DFT results

At the Boltzmann equation in r2SCAN, with Ca's mass set to 24.3 level, Ca2SnS4 (Pnma, orthorhombic) (temperature: 300, mass of: Ca, mass: 24.3) shows a share of the lattice thermal conductivity that is tunnelling between modes at 300 K by the Boltzmann equation in r2SCAN, with one element's mass changed of 5.61 %, a share of the heat-carrying phonons' scattering that is by four-phonon collisions at 300 K by the Boltzmann equation in r2SCAN, with one element's mass changed of 7.4 %, a free path beyond which half of the heat is carried at 300 K by the Boltzmann equation in r2SCAN, with one element's mass changed of 77.8 nm, a lattice thermal conductivity along a at 300 K by the Boltzmann equation in r2SCAN, with one element's mass changed of 3.06 W/(m K), a lattice thermal conductivity along b at 300 K by the Boltzmann equation in r2SCAN, with one element's mass changed of 4.12 W/(m K) and a lattice thermal conductivity along c at 300 K by the Boltzmann equation in r2SCAN, with one element's mass changed of 4.76 W/(m K).
According to Boltzmann equation in r2SCAN, with Cu's mass set to 200, CuGaSiSe4 (I-4, tetragonal) (temperature: 300, mass of: Cu, mass: 200.0) has a share of the lattice thermal conductivity that is tunnelling between modes at 300 K by the Boltzmann equation in r2SCAN, with one element's mass changed of 1.84 %, a share of the heat-carrying phonons' scattering that is by four-phonon collisions at 300 K by the Boltzmann equation in r2SCAN, with one element's mass changed of 10.2 %, a free path beyond which half of the heat is carried at 300 K by the Boltzmann equation in r2SCAN, with one element's mass changed of 200.1 nm, a lattice thermal conductivity along a at 300 K by the Boltzmann equation in r2SCAN, with one element's mass changed of 3.71 W/(m K), a lattice thermal conductivity along b at 300 K by the Boltzmann equation in r2SCAN, with one element's mass changed of 3.71 W/(m K) and a lattice thermal conductivity along c at 300 K by the Boltzmann equation in r2SCAN, with one element's mass changed of 4.38 W/(m K).